Calculated properties

With r2SCAN+rVV10, we obtain for C8H5NiS3Se2 in #4 a total magnetic moment per formula unit of 0.00 μB.
With r2SCAN meta-GGA, we obtain for K2FeO3 in #14 a total magnetic moment per formula unit of 0.00 μB.
Calculations on KNiCoF6 in #66 with r2SCAN+U yield a total magnetic moment per formula unit of 0.00 μB.
Calculations on Cs2CaSi4 in #63 with r2SCAN meta-GGA yield a total magnetic moment per formula unit of 0.00 μB.
With r2SCAN meta-GGA, we obtain for Ti4Cd4InB6 in #156 a total magnetic moment per formula unit of 0.00 μB.
With HSE06 hybrid DFT, we obtain for BiTaO4 in #15 a total magnetic moment per formula unit of 0.00 μB.
Calculations on Cu2Hg2SiSe5 in #164 with r2SCAN+rVV10 yield a total magnetic moment per formula unit of 0.00 μB.
Calculations on KSr(CO3)F in #187 with r2SCAN meta-GGA yield a total magnetic moment per formula unit of 0.00 μB.